| Formula | Space group | Functional | Remark | Result |
|---|---|---|---|---|
| SrCaPdZn | R3m | r2SCAN+rVV10 | - | layer exfoliation energy 46.1 meV/Å^2; exfoliation energy per atom 189 meV per atom; exfoliation energy relative to a lower-energy bulk stacking 46.4 meV/Å^2; density of states D(E_F) of the free-standing layer 0.57 per eV per atom; work function difference ΔΦ between the two faces of the monolayer 0.15 eV |
| BaPdAsO6 | P312 | HSE06 | - | lowest optical-branch frequency at the BZ center (negative for an imaginary mode) 84.16 cm-1 |
| amorphous SiO2/largely crystalline HfO2 with a mixed oxide layer of 75% Ge and 25% Nb | - | r2SCAN | a learned potential made the glass | V_t shift -0.084 V; thickness added by the inserted layer 2.880 Å; ΔE per cation vs. crystalline oxide 0.267 eV |
| monolayer PtSe2 on PtTe2 | - | r2SCAN+rVV10 with HSE06 band edges | this method failed a lab check: a barrier's change between two contacts, against spectra | barrier height Φ_Bn 0.531 eV; barrier height Φ_Bp 1.21 eV |